At the DFT (r2SCAN) level, Fe2(TeO3)3 (space group Pnma, orthorhombic) shows a cell volume V (56 atoms) of 741.4 Å³ and a volume per atom of 13.24 Å³.